Formula & Symmetry & Functional & MAE/V [MJ/m³] & Anisotropy energy E_ani [meV per magnetic atom] & Spin magnetization [T] \\
\hline
Fe₂Pt₉Cu & P4/mmm, #123 & r²SCAN + SOC & -1.02 & -0.56 & 0.63 \\